compound & symmetry & system & method & remark & result \\
\hline
TiAuGa & F-43m & on the lattice of HfAuGa & PBEsol & without LO-TO splitting & top optical phonon 191 cm-1 \\
CoRh$_2$Ge$_4$ & C2/m & - & r2SCAN & - & elastic constant (C44) 69.4 GPa; elastic constant (C55) 71.9 GPa; elastic constant (C66) 76.4 GPa; elastic constant (C15) -26.0 GPa; elastic constant (C25) -14.7 GPa; elastic constant (C35) 18.8 GPa \\
SrTaF$_7$ & P2$_1$/m & - & GW (G₀W₀@r2SCAN) & - & theoretical band gap 10.1 eV \\
Cl2 Cs2 I2 Pd1 & Cmmm & - & r2SCAN+rVV10 & - & hole mass (along c) 1.3 m_e; hole mass (along a) 2.0 m_e; hole mass (along b) 7.8 m_e \\
GaF$_3$ & Im-3 & - & r2SCAN & - & mean Bader basin volume (Ga) 6.4 Å³; mean Bader basin volume (F) 13.8 Å³ \\
LaAuZn & P6$_3$/mmc & - & r2SCAN & - & interband ε2 (3 eV) 7.3; interband ε2 (5 eV) 8.2 \\
TiGe3 & Cmcm & - & MACE-MPA-0 (machine-learned potential) & - & energy of formation -0.2 eV/atom \\
M′-type SmTaO$_4$ & - & absolute temperature 300 K & r2SCAN & - & lattice thermal conductivity (a) 8.1 W/(m K); lattice thermal conductivity (b) 5.8 W/(m K); lattice thermal conductivity (c) 8.2 W/(m K) \\
Sc$_2$Rh$_5$AlB$_2$ & P4/mbm & neutral Rh on the Al site, 40-atom host supercell, chemical potentials taken from the elemental phases & PET-OMat-S (machine-learned potential) & - & defect formation energy 3.1 eV \\
MoCo$_3$Al$_2$ & P4/mmm & (103) face, outermost layer MoCo$_3$Al$_2$, subsurface MoCo$_3$Al$_2$ & r2SCAN & - & work function 4.9 eV \\
ScSbTe$_3$ & R3m & temperature: 300 & HSE06+D3 & - & share of the heat-carrying phonons' scattering that is by four-phonon collisions at 300 K by the Boltzmann equation in HSE06 7.3 %; free path beyond which half of the heat is carried at 300 K by the Boltzmann equation in HSE06 23.8 nm \\
ScPd$_6$Tl & P4/mmm & - & r2SCAN & - & nearest neighbours (Pd–Pd) 2.80 Å; nearest neighbours (Sc–Pd) 2.80 Å; nearest neighbours (Pd–Tl) 2.85 Å \\
Pd$_7$Se$_4$ & P2$_1$2$_1$2 & (100) face, slab: large & RPBE & - & adsorption energy of S by RPBE -0.80 eV \\
Cs$_2$PuO$_2$Cl$_4$ & C2/m & - & r2SCAN+rVV10 & - & elastic constant (C11) 30.4 GPa; elastic constant (C12) 12.3 GPa; elastic constant (C13) 12.3 GPa; elastic constant (C22) 29.0 GPa; elastic constant (C23) 14.7 GPa; elastic constant (C33) 28.4 GPa \\
Fe$_2$IrCo$_2$NiGa$_2$ & P-4m2 & - & vdW-DF-cx & - & net moment 1.1 μB/atom \\
MnN & C2/m & - & r2SCAN & - & volume 11 Å³/atom \\